DFT results

Calculations on Os-189 Mossbauer data on cesium chromium osmium oxide (CsCrOsO$_6$) (P312) with r2SCAN yield an Os isomer shift relative to a ¹⁸⁹Ir source of -2.10 mm/s.

With r2SCAN, we obtain for Os-189 Mossbauer data on Zr$_3$OsCu intermetallic (Cmcm) an Os isomer shift relative to a ¹⁸⁹Ir source of -1.96 mm/s.